Simulation summary

crystal & theory & remark & result \\
\hline
P-4m2 InGaSb2(100) [zincblende (110)] on R-3 ScCl3(0001) & r2SCAN+rVV10 & - & work per unit area to separate the interface into two free surfaces 0.156 J/m2; minimum atom–atom distance between film and substrate 3.66 Å; interfacial dipole shift 0.0335 eV \\
F-43m InAs(110) on I-42d AgGaTe2(110) & r2SCAN+rVV10 & - & reversible work per unit area to separate the interface into two free surfaces 1.04 J/m2; d$_{min}$ across the interface 2.44 Å; potential step due to the interface dipole -0.12 eV \\
Ta$_2$Te$_3$(20-1) [C2/m] deposited on SrSb$_2$O$_6$(10-12) [P-31m] & r2SCAN+rVV10 & this method failed a lab check: work of separation & work per unit area to separate the interface into two free surfaces 0.33 J/m2 \\
Cu$_3$Sn(001) [Pmmn] deposited on NdSe$_2$(100) [P2$_1$/c] & r2SCAN+rVV10 & this method failed a lab check: work of separation & work per unit area to separate the interface into two free surfaces 0.65 J/m2 \\
MnAl(001) [P4/mmm] deposited on RuTe$_2$(100) [Pa-3] & r2SCAN+rVV10 & this method failed a lab check: work of separation & work per unit area to separate the interface into two free surfaces 2.06 J/m2 \\
Mo-terminated MoC(0001)–W(110) interface & r2SCAN+rVV10 & - & reversible work per unit area to separate the interface into two free surfaces 6.19 J/m2; adhesion work (no more than twice the surface energy of the metal) 6.19 J/m2; equilibrium contact angle 54.4 degrees; interface distance d$_{int}$ 2.33 Å \\
P-62m TaN(10-11) on P-31m BaSb2O6(10-12) & r2SCAN+rVV10 & this method failed a lab check: work of separation & work per unit area to separate the interface into two free surfaces 2.86 J/m2 \\
MoTe$_2$(0001) [P6$_3$/mmc] deposited on PbS(100) [Fm-3m] & r2SCAN+rVV10 & - & work per unit area to separate the interface into two free surfaces 0.41 J/m2; minimum atom–atom distance between film and substrate 3.73 Å; interfacial dipole shift 0.09 eV \\
Pm-3n Cr3Si(100) on P6/mmm YB2(10-11) & r2SCAN+rVV10 & - & work per unit area to separate the interface into two free surfaces 3.37 J/m2; minimum atom–atom distance between film and substrate 1.93 Å; work function difference (film minus the substrate) 0.87 eV \\
YRh$_2$(100) [Fd-3m] deposited on Zr(10-10) [P6$_3$/mmc] & r2SCAN+rVV10 & - & work per unit area to separate the interface into two free surfaces 4.31 J/m2; minimum atom–atom distance between film and substrate 2.49 Å; work function difference (film minus the substrate) 0.501 eV \\
I4/mmm In(101) on P63/mmc Al5C3N(0001) & r2SCAN+rVV10 & this method failed a lab check: work of separation & work per unit area to separate the interface into two free surfaces 0.798 J/m2 \\
Pnnm FeP2(001) on Cmcm Ta3N5(001), fit 3 & r2SCAN+rVV10 & - & work per unit area to separate the interface into two free surfaces 2.26 J/m2; minimum atom–atom distance between film and substrate 1.74 Å; interfacial dipole shift 1.18 eV \\
BaSe(100) [Fm-3m] deposited on BaS(100) [Fm-3m] & r2SCAN+rVV10 & - & work per unit area to separate the interface into two free surfaces 0.887 J/m2; minimum atom–atom distance between film and substrate 3.23 Å; interfacial dipole shift 0.408 eV \\
La$_2$O$_3$(01-11) [P-3m1] deposited on BiVO$_4$(010) [C2/c], fit 3 & r2SCAN+rVV10 & - & work per unit area to separate the interface into two free surfaces 1.08 J/m2; minimum atom–atom distance between film and substrate 2.08 Å; interfacial dipole shift -1.66 eV \\
CdS(110) [F-43m] deposited on CdSe(110) [F-43m] & r2SCAN+rVV10 & - & reversible work per unit area to separate the interface into two free surfaces 1.02 J/m2; d$_{min}$ across the interface 2.55 Å; potential step due to the interface dipole -0.09 eV \\
ScSi(010) [Cmcm] deposited on WC(10-11) [P-6m2] & r2SCAN+rVV10 & - & work per unit area to separate the interface into two free surfaces 3.06 J/m2; minimum atom–atom distance between film and substrate 1.97 Å; work function difference (film minus the substrate) -1.54 eV \\
Ta(110) [Im-3m] deposited on Ta$_2$Ni(110) [I4/mcm] & r2SCAN+rVV10 & - & work per unit area to separate the interface into two free surfaces 5.17 J/m2; minimum atom–atom distance between film and substrate 2.64 Å; work function difference (film minus the substrate) 1.01 eV \\
Fm-3m GeTe(110) on Fm-3m ZrO2(110), fit 3 & r2SCAN+rVV10 & - & work per unit area to separate the interface into two free surfaces 0.856 J/m2; minimum atom–atom distance between film and substrate 1.85 Å; interfacial dipole shift 2.69 eV \\
Fm-3m Li2Se(110) on I23 Bi12GeO20(110) & r2SCAN+rVV10 & - & work per unit area to separate the interface into two free surfaces 0.781 J/m2; minimum atom–atom distance between film and substrate 1.84 Å; interfacial dipole shift 0.395 eV \\
Gd$_3$GaO$_6$(110) [Cmc2$_1$] deposited on HfO$_2$(001) [P4$_2$/nmc] & r2SCAN+rVV10 & - & work per unit area to separate the interface into two free surfaces 1.47 J/m2; minimum atom–atom distance between film and substrate 2.04 Å; interfacial dipole shift -1.80 eV \\
4H SiC(0001)A deposited on MoTe$_2$(0001) [P6$_3$/mmc] & r2SCAN+rVV10 & - & work per unit area to separate the interface into two free surfaces 0.68 J/m2; minimum atom–atom distance between film and substrate 2.12 Å; interfacial dipole shift 0.65 eV \\
Mg$_2$Ge(111) [Fm-3m] deposited on K$_3$P(10-10) [P6$_3$/mmc] & r2SCAN+rVV10 & - & work per unit area to separate the interface into two free surfaces 0.516 J/m2; minimum atom–atom distance between film and substrate 2.46 Å; interfacial dipole shift 0.966 eV \\
CuCl(110) [F-43m] deposited on Ga$_2$AsP(100) [P-4m2] [zincblende (110)] & r2SCAN+rVV10 & - & reversible work per unit area to separate the interface into two free surfaces 1.14 J/m2; d$_{min}$ across the interface 2.17 Å; potential step due to the interface dipole -0.04 eV \\
CuBS$_2$(103) [I-42d] deposited on SrMg$_2$Bi$_2$(10-11) [P-3m1] & r2SCAN+rVV10 & - & work per unit area to separate the interface into two free surfaces 0.98 J/m2; minimum atom–atom distance between film and substrate 2.49 Å; interfacial dipole shift 0.78 eV \\
NbN(110)–Mo(110) interface & r2SCAN+rVV10 & - & reversible work per unit area to separate the interface into two free surfaces 4.25 J/m2; adhesion work (no more than twice the surface energy of the metal) 4.25 J/m2; equilibrium contact angle 74.9 degrees; interface distance d$_{int}$ 1.90 Å \\
TiN(100) [Fm-3m] deposited on TiAl$_3$(001) [I4/mmm], fit 2 & r2SCAN+rVV10 & - & work per unit area to separate the interface into two free surfaces 2.23 J/m2; minimum atom–atom distance between film and substrate 2.09 Å; work function difference (film minus the substrate) -1.52 eV \\
R-3m CaCN2(01-12) on R3m GeTe(11-20) & r2SCAN+rVV10 & - & work per unit area to separate the interface into two free surfaces 0.38 J/m2; minimum atom–atom distance between film and substrate 2.14 Å; interfacial dipole shift -0.85 eV \\
SrHg(111) [Pm-3m] deposited on AlInN$_2$(010) [Pmc2$_1$] [wurtzite (10-10)] & r2SCAN+rVV10 & this method failed a lab check: work of separation & work per unit area to separate the interface into two free surfaces 1.89 J/m2 \\